Simulation summary

amorphous Fe₀.₅₆B₀.₂₆Cr₀.₁₈ alloy | r2SCAN meta-GGA (remark: a learned potential made the glass) | harmonic heat capacity at 500 K: 0.535 J/g·K | harmonic heat capacity at 600 K: 0.546 J/g·K
a-Zr₀.₅₈Ta₀.₃Si₀.₁₂O₂.₁₅ | r2SCAN+rVV10 (remark: a learned potential made the glass) | harmonic heat capacity at 100 K: 0.154 J/g·K | harmonic heat capacity at 150 K: 0.239 J/g·K | harmonic heat capacity at 200 K: 0.306 J/g·K | harmonic heat capacity at 250 K: 0.356 J/g·K | harmonic heat capacity at 300 K: 0.394 J/g·K | harmonic heat capacity at 400 K: 0.443 J/g·K
a-Bi₀.₅₈Hf₀.₂₄Ta₀.₁₈O₁.₈ | r2SCAN+rVV10 (remark: a learned potential made the glass) | harmonic heat capacity at 100 K: 0.126 J/g·K | harmonic heat capacity at 150 K: 0.172 J/g·K | harmonic heat capacity at 200 K: 0.207 J/g·K | harmonic heat capacity at 250 K: 0.231 J/g·K | harmonic heat capacity at 300 K: 0.249 J/g·K | harmonic heat capacity at 400 K: 0.271 J/g·K
amorphous aluminum hafnium lanthanum oxynitride (Hf/(Al+Hf+La) = 0.29, La/(Al+Hf+La) = 0.15, N/(N+O) = 0.13) | r2SCAN+rVV10 (remark: a learned potential made the glass) | harmonic heat capacity at 100 K: 0.150 J/g·K | harmonic heat capacity at 150 K: 0.233 J/g·K | harmonic heat capacity at 200 K: 0.303 J/g·K | harmonic heat capacity at 250 K: 0.358 J/g·K | harmonic heat capacity at 300 K: 0.400 J/g·K | harmonic heat capacity at 400 K: 0.456 J/g·K
a-Ti₀.₃₈Ge₀.₃₃Ta₀.₂₉O₂.₁₅ | r2SCAN+rVV10 (remark: a learned potential made the glass) | harmonic heat capacity at 100 K: 0.183 J/g·K | harmonic heat capacity at 150 K: 0.272 J/g·K | harmonic heat capacity at 200 K: 0.342 J/g·K | harmonic heat capacity at 250 K: 0.396 J/g·K | harmonic heat capacity at 300 K: 0.437 J/g·K | harmonic heat capacity at 400 K: 0.493 J/g·K
amorphous B40H31N29 at 2.009 g/cm³ | r2SCAN+rVV10 (remark: a learned potential made the glass) | harmonic heat capacity at 500 K: 1.67 J/g·K | harmonic heat capacity at 600 K: 1.88 J/g·K
amorphous hafnium lutetium silicon oxynitride (Lu/(Hf+Lu+Si) = 0.39, Si/(Hf+Lu+Si) = 0.11, N/(N+O) = 0.47) | r2SCAN+rVV10 (remark: a learned potential made the glass) | harmonic heat capacity at 500 K: 0.299 J/g·K | harmonic heat capacity at 600 K: 0.309 J/g·K
amorphous Al31Ti24B23Si22 oxide | r2SCAN+rVV10 (remark: a learned potential made the glass) | harmonic heat capacity at 500 K: 0.970 J/g·K | harmonic heat capacity at 600 K: 1.03 J/g·K
a-Zn₀.₇₄Si₀.₁₄W₀.₁₂O₁.₃₈ | r2SCAN+rVV10 (remark: a learned potential made the glass) | harmonic heat capacity at 500 K: 0.545 J/g·K | harmonic heat capacity at 600 K: 0.564 J/g·K
a-Te₀.₅₉As₀.₃Se₀.₁₁ | r2SCAN+rVV10 (remark: a learned potential made the glass) | harmonic heat capacity at 100 K: 0.186 J/g·K | harmonic heat capacity at 150 K: 0.209 J/g·K | harmonic heat capacity at 200 K: 0.219 J/g·K | harmonic heat capacity at 250 K: 0.224 J/g·K | harmonic heat capacity at 300 K: 0.227 J/g·K | harmonic heat capacity at 400 K: 0.230 J/g·K
a-Si₀.₅₃Al₀.₄₇O₁.₇₇ | r2SCAN+rVV10 (remark: a learned potential made the glass) | harmonic heat capacity at 100 K: 0.255 J/g·K | harmonic heat capacity at 150 K: 0.414 J/g·K | harmonic heat capacity at 200 K: 0.551 J/g·K | harmonic heat capacity at 250 K: 0.665 J/g·K | harmonic heat capacity at 300 K: 0.759 J/g·K | harmonic heat capacity at 400 K: 0.899 J/g·K
amorphous Ti62Ba19Si12Bi7 oxide | r2SCAN+rVV10 (remark: a learned potential made the glass) | harmonic heat capacity at 100 K: 0.210 J/g·K | harmonic heat capacity at 150 K: 0.312 J/g·K | harmonic heat capacity at 200 K: 0.393 J/g·K | harmonic heat capacity at 250 K: 0.454 J/g·K | harmonic heat capacity at 300 K: 0.500 J/g·K | harmonic heat capacity at 400 K: 0.561 J/g·K
amorphous aluminum silicon oxynitride (Si/(Al+Si) = 0.35, N/(N+O) = 0.25) | r2SCAN+rVV10 (remark: a learned potential made the glass) | harmonic heat capacity at 100 K: 0.216 J/g·K | harmonic heat capacity at 150 K: 0.381 J/g·K | harmonic heat capacity at 200 K: 0.529 J/g·K | harmonic heat capacity at 250 K: 0.654 J/g·K | harmonic heat capacity at 300 K: 0.755 J/g·K | harmonic heat capacity at 400 K: 0.901 J/g·K
a-Se₀.₇₂Ge₀.₁₅In₀.₁₃ | r2SCAN+rVV10 (remark: a learned potential made the glass) | harmonic heat capacity at 100 K: 0.212 J/g·K | harmonic heat capacity at 150 K: 0.251 J/g·K | harmonic heat capacity at 200 K: 0.271 J/g·K | harmonic heat capacity at 250 K: 0.281 J/g·K | harmonic heat capacity at 300 K: 0.287 J/g·K | harmonic heat capacity at 400 K: 0.293 J/g·K
amorphous hafnium lanthanum aluminum zirconium oxynitride (La/(Hf+La+Al+Zr) = 0.31, Al/(Hf+La+Al+Zr) = 0.25, Zr/(Hf+La+Al+Zr) = 0.07, N/(N+O) = 0.22) | r2SCAN+rVV10 (remark: a learned potential made the glass) | harmonic heat capacity at 500 K: 0.388 J/g·K | harmonic heat capacity at 600 K: 0.401 J/g·K
a-Ga₀.₃₁In₀.₂₉Sn₀.₂₁Zn₀.₁₉O₁.₅₁ | r2SCAN+rVV10 (remark: a learned potential made the glass) | harmonic heat capacity at 100 K: 0.182 J/g·K | harmonic heat capacity at 150 K: 0.266 J/g·K | harmonic heat capacity at 200 K: 0.331 J/g·K | harmonic heat capacity at 250 K: 0.379 J/g·K | harmonic heat capacity at 300 K: 0.414 J/g·K | harmonic heat capacity at 400 K: 0.458 J/g·K
amorphous Ge42S38Te20 | r2SCAN+rVV10 (remark: a learned potential made the glass) | harmonic heat capacity at 500 K: 0.355 J/g·K | harmonic heat capacity at 600 K: 0.358 J/g·K
amorphous Hf65Nb35 oxide | r2SCAN+rVV10 (remark: a learned potential made the glass) | harmonic heat capacity at 500 K: 0.383 J/g·K | harmonic heat capacity at 600 K: 0.396 J/g·K
amorphous Si86C14 at 2.431 g/cm³ | r2SCAN+rVV10 (remark: a learned potential made the glass) | harmonic heat capacity at 100 K: 0.275 J/g·K | harmonic heat capacity at 150 K: 0.446 J/g·K | harmonic heat capacity at 200 K: 0.576 J/g·K | harmonic heat capacity at 250 K: 0.669 J/g·K | harmonic heat capacity at 300 K: 0.736 J/g·K | harmonic heat capacity at 400 K: 0.819 J/g·K
a-Zr₀.₄₇Al₀.₂₉Ta₀.₂₄O₁.₉₈ | r2SCAN+rVV10 (remark: a learned potential made the glass) | harmonic heat capacity at 500 K: 0.515 J/g·K | harmonic heat capacity at 600 K: 0.535 J/g·K
a-Te₀.₄₄As₀.₃Ge₀.₂₆ | r2SCAN+rVV10 (remark: a learned potential made the glass) | harmonic heat capacity at 500 K: 0.252 J/g·K | harmonic heat capacity at 600 K: 0.253 J/g·K
a-Ta₀.₅Ti₀.₃Pb₀.₂O₂.₀₅ | r2SCAN+rVV10 (remark: a learned potential made the glass) | harmonic heat capacity at 500 K: 0.377 J/g·K | harmonic heat capacity at 600 K: 0.390 J/g·K
amorphous Hf91Si9 oxynitride with 22% N | r2SCAN+rVV10 (remark: a learned potential made the glass) | harmonic heat capacity at 100 K: 0.115 J/g·K | harmonic heat capacity at 150 K: 0.168 J/g·K | harmonic heat capacity at 200 K: 0.211 J/g·K | harmonic heat capacity at 250 K: 0.243 J/g·K | harmonic heat capacity at 300 K: 0.268 J/g·K | harmonic heat capacity at 400 K: 0.300 J/g·K
amorphous Co₀.₇B₀.₂₅W₀.₀₅ alloy | r2SCAN meta-GGA (remark: a learned potential made the glass) | harmonic heat capacity at 100 K: 0.200 J/g·K | harmonic heat capacity at 150 K: 0.285 J/g·K | harmonic heat capacity at 200 K: 0.339 J/g·K | harmonic heat capacity at 250 K: 0.374 J/g·K | harmonic heat capacity at 300 K: 0.397 J/g·K | harmonic heat capacity at 400 K: 0.425 J/g·K
a-Hf₀.₆Y₀.₄O₁.₈ | r2SCAN+rVV10 (remark: a learned potential made the glass) | harmonic heat capacity at 500 K: 0.368 J/g·K | harmonic heat capacity at 600 K: 0.379 J/g·K
a-Se₀.₆₂As₀.₁₇Ge₀.₁₁Si₀.₁ | r2SCAN+rVV10 (remark: a learned potential made the glass) | harmonic heat capacity at 100 K: 0.219 J/g·K | harmonic heat capacity at 150 K: 0.267 J/g·K | harmonic heat capacity at 200 K: 0.294 J/g·K | harmonic heat capacity at 250 K: 0.309 J/g·K | harmonic heat capacity at 300 K: 0.319 J/g·K | harmonic heat capacity at 400 K: 0.329 J/g·K
amorphous C53B47 at 2.710 g/cm³ | r2SCAN+rVV10 (remark: a learned potential made the glass) | harmonic heat capacity at 100 K: 0.120 J/g·K | harmonic heat capacity at 150 K: 0.296 J/g·K | harmonic heat capacity at 200 K: 0.504 J/g·K | harmonic heat capacity at 250 K: 0.714 J/g·K | harmonic heat capacity at 300 K: 0.910 J/g·K | harmonic heat capacity at 400 K: 1.23 J/g·K
amorphous hafnium aluminum zirconium oxynitride (Al/(Hf+Al+Zr) = 0.15, Zr/(Hf+Al+Zr) = 0.08, N/(N+O) = 0.22) | r2SCAN+rVV10 (remark: a learned potential made the glass) | harmonic heat capacity at 100 K: 0.118 J/g·K | harmonic heat capacity at 150 K: 0.177 J/g·K | harmonic heat capacity at 200 K: 0.224 J/g·K | harmonic heat capacity at 250 K: 0.261 J/g·K | harmonic heat capacity at 300 K: 0.288 J/g·K | harmonic heat capacity at 400 K: 0.323 J/g·K
a-Si₀.₇₁P₀.₁₅Mg₀.₁₄O₁.₉₄ | r2SCAN+rVV10 (remark: a learned potential made the glass) | harmonic heat capacity at 500 K: 0.978 J/g·K | harmonic heat capacity at 600 K: 1.04 J/g·K